We ran G0W0@r²SCAN on GeO (P212121, orthorhombic) and found that its N_v*K* (electrons, G_0W_0) is 1.4, its G0W0 electron effective mass along the lightest direction is 0.38 m_0, its m_e* (G0W0, heaviest direction) is 1.44 m_0, its assured n-type complexity factor calculated with G0W0 is 1.4 and its assured electron DOS mass m_de from one-shot GW is 0.77 m_0.